formula, symmetry, system, theory, electronic heat capacity coefficient γ [mJ/(mol K²)]
(101̄1)-oriented rhombohedral Co₂CuSn₄ surface, "R3̄m, No. 166", 7.0 Å thick, PBEsol+DMFT, 15.792
orthorhombic Zr₃NbTi₂Ge₄, "Amm2, No. 38", (100) in-plane biaxial strain of -1.6%, PBEsol+DMFT, 22.68
W3MoSi8, P4/mmm, -, PBEsol+DMFT, 1.85
monoclinic NbWS₄, "P2/m, No. 10", -, PBEsol+DMFT, 9.330